Calculated properties

1. AgBr in P-3m1: HSE06 total spin moment 0.00 μB per formula unit
2. HfO₄Pt in P2/m: r2SCAN total spin moment 0.00 μB per formula unit
3. PbLaCoRuO6 in Pc: r2SCAN total spin moment 0.00 μB per formula unit
4. CaAl2Si2-type As₂BaMg₂: r2SCAN+rVV10 total spin moment 0.00 μB per formula unit
5. NaYS₂ (sodium yttrium sulfide) in R3̄m: r2SCAN total spin moment 0.00 μB per formula unit
6. Ga₂O₇Pd₂ in C2/m: r2SCAN total spin moment 0.00 μB per formula unit
7. spinel CdSe₄Y₂: r2SCAN total spin moment 0.00 μB per formula unit
8. CdCu₄Pd₁₅ in P4/mmm: r2SCAN total spin moment 0.00 μB per formula unit